Simulation summary

| Formula | Symmetry | Case | Theory | Remark | Result |
|---|---|---|---|---|---|
| Zn₂AlAsO₆ | C2/c | temp. 300 K | r²SCAN | - | median phonon MFP for thermal transport 120 nm; thermal-conductivity-weighted median phonon group velocity 3.8 km/s; median phonon lifetime (heat-carrying modes) 23 ps |
| SrPbGeO₅ | C2/c | - | r²SCAN | - | r2SCAN-calculated gap in the absence of spin-orbit effects 1.93 eV |
| In2GaAlS6 | C2/c | - | r²SCAN | - | static dielectric constant 11.2 |
| Y₂MgNi₄Ga₃ | P4̄m2 | - | r²SCAN | - | E_f -0.50 eV/atom |
| Na₃EuBi₂S₆ | C2/m | - | r²SCAN | - | lowest optical phonon frequency at Γ (imaginary shown as negative) 48.92 cm^-1 |
| Tl₂CrUCl₈ | P1̄ | - | r2SCAN+U+rVV10 | - | effective hole mass along a direction tilted 3° from the c axis 8.4 m₀ |
| stannite copper cadmium tin sulfide | I4̄2m | neutral vacant Sn site, Sn-rich regime | r²SCAN | - | formation energy without structural relaxation 4.19 eV |
| wurtzite beryllium selenide | - | F incorporated on the Se sublattice | r2SCAN with HSE06 band edges | - | emission FWHM at 300 K for hole capture in charge state 0 0.51 eV |
| Cs₂PaF₇ | C2/c | electron carriers | r2SCAN + spin-orbit coupling | The electrons are so heavy that they may hop rather than move in bands, which the calculation assumes | Seebeck coefficient (1e+18 cm⁻³ doping, 300 K) -811 uV/K; Seebeck coefficient (1e+19 cm⁻³ doping, 300 K) -613 uV/K; Seebeck coefficient (1e+20 cm⁻³ doping, 300 K) -414 uV/K; Seebeck coefficient (1e+21 cm⁻³ doping, 300 K) -211 uV/K |
| Co0.5Ni0.5Si | P213 | random alloy | r²SCAN | - | alloy formation energy relative to the end members -18.0 meV per atom; mixing enthalpy interaction parameter -0.144 eV per shared site; density 6.70 g/cm³; volume expansion relative to Vegard's rule -0.5 % |
| SrMnPb | P4/nmm | - | SevenNet-0 (machine-learned potential) | not the ground state | arithmetic mean of the Voigt and Reuss shear moduli 14.22 GPa; E_VRH 36.51 GPa; single-crystal elastic constant C11 53.34 GPa; single-crystal elastic constant C12 16.71 GPa; single-crystal elastic constant C13 20.37 GPa; single-crystal elastic constant C33 35.53 GPa |
| Zr₄Os₂N | Fd3̄m | - | r²SCAN | - | σ_abs/V for a small spherical nanoparticle in water at λ = 400–700 nm 12 μm²/μm³; σ_abs/V for a small spherical nanoparticle in water at λ = 700–1350 nm 3.7 μm²/μm³ |
| Ag2NiO3 | P-3m1 | - | r2SCAN+U | - | elastic constant C11 213 GPa; elastic constant C12 115 GPa; elastic constant C13 140 GPa; elastic constant C33 224 GPa; elastic constant C44 10.7 GPa; elastic constant C14 7.6 GPa |
| Ga₂Al₅Sb₇ | R3m | - | GGA-PBEsol | - | lowest optical phonon frequency at Γ (imaginary shown as negative) 27.22 cm^-1 |
| Sc₅HfIn₂ | Pbam | - | r²SCAN | - | Sc 3d orbital occupancy per atom 1.8; normalized first moment of the occupied Sc 3d projected density of states about EF -1.20 eV; Hf 5d orbital occupancy per atom 3.0; normalized first moment of the occupied Hf 5d projected density of states about EF -1.47 eV; In 5s orbital occupancy per atom 1.2; normalized first moment of the occupied In 5s projected density of states about EF -6.06 eV |
| Zr₃NiIr₂Zn₂Ga | Amm2 | - | r²SCAN | - | average interband ε₂ between 800 and 2500 nm 43 |